Calculated properties

r2SCAN+rVV10 run on Fm-3m Ag(110) on P4/mcc NbTe4(110) finished: W_sep = 1.02 J/m², closest atomic contact across the interface = 2.60 Å, Φ(film) − Φ(substrate) = 0.238 eV
r2SCAN run on Sr5As3O12Cl [P63/m, #176] finished: rms vibrational amplitude of strontium along a single axis at T = 298 K = 0.095 Å, rms vibrational amplitude of arsenic along a single axis at T = 298 K = 0.079 Å, rms vibrational amplitude of oxygen along a single axis at T = 298 K = 0.123 Å, rms vibrational amplitude of chlorine along a single axis at T = 298 K = 0.131 Å
r2SCAN run on GaAu3 [Cmcm, #63] finished: formation energy from the elements = -0.09 eV/atom
r2SCAN run on Mn2CsP2 [I4/mmm, #139] finished: formation energy from the elements = -0.68 eV/atom
r2SCAN+rVV10 run on film of CsCl-type SmRh(100) on orthorhombic GaO2H(100) finished: closest atomic contact across the interface = 2.38 Å, interface dipole barrier = 0.27 eV
r2SCAN+U run on Ta2FeMg2O8 [C2/c, #15] (remark: without scattering by spins) finished: κ_ph,a (300 K, r2SCAN+U BTE) = 3.82 W/mK, b-axis lattice thermal conductivity κ_l at T = 300 K from Boltzmann transport theory at the r²SCAN+U level = 4.34 W/mK, c-axis lattice thermal conductivity at 300 K from the Boltzmann transport equation with r2SCAN+U = 5.40 W/mK, r2SCAN+U Boltzmann-transport lattice thermal conductivity κ_l along the highest-κ direction at 300 K = 5.58 W/mK, directionally averaged isotopically pure lattice thermal conductivity κ_lat at 300 K from the Boltzmann transport equation with r²SCAN+U = 4.54 W/mK
LDA run on CuGa4AlTe8 [P-42m] (remark: doubtful: the gap is so narrow that the bands may be inverted) finished: directionally averaged hole effective mass (harmonic mean) = 0.738 m0
r2SCAN+U run on CuFe3P4O16 [Pm, #6] finished: V_zz(Cu) = 4.25 ×10²¹ V/m², (V_xx − V_yy)/V_zz at the Cu site = 0.57, magnitude of C_Q(Cu) = 22.6 MHz, highest nuclear quadrupole resonance frequency of copper = 11.9 MHz
r2SCAN run on KCuTiSe3 [P21/m] finished: formation energy from the elements = -1.16 eV/atom
r2SCAN run on PuMgRuRh [F-43m] finished: mean atomic volume = 17.2 Å³ per atom
r2SCAN run on Pd3VS4 [P-43m] finished: Pd 4d partial density of states at the Fermi level per eV per Pd atom = 1.43, V 3d partial density of states at the Fermi level per eV per V atom = 1.18, S 3p partial density of states at the Fermi level per eV per S atom = 1.06
PBEsol run on ZnCaSi [P63/mmc, #194], neutral Si-site vacancy (V_Si), 24-atom simulation cell, with respect to the elemental phases finished: energy of formation = 2.00 eV
r2SCAN run on n = 2 Ruddlesden–Popper Ti2Sr3O7, T/K = 300 finished: lattice thermal conductivity (k_L) = 4.8 W/mK, κ_L (isotopically pure) = 4.8 W/mK, lattice thermal conductivity κ_L for 100 nm grains = 4.1 W/mK, lattice thermal diffusivity = 1.8 mm²/s, heat capacity at constant volume (C_v) = 2.61 MJ/(m³ K), heat-capacity-weighted mean anharmonic linewidth relative to frequency (%) = 4.1
r2SCAN run on Pt3Co/amorphous HfSiO4 stack (remark: a learned potential made the glass) finished: workfunction of the detached gate metal = 5.24 eV, rigid work of separation = 0.880 J/m²
LDA run on Mg3HgSe4 [P-43m], Ga substituting for Hg, 1 in 4 finished: computed maximum gap around the Fermi energy = 1.143 eV, computed gap between the highest occupied and lowest unoccupied levels = 0.000 eV
r2SCAN run on PbLi3KO4 [P-1, #2] finished: static dielectric constant ε_0 = 9.7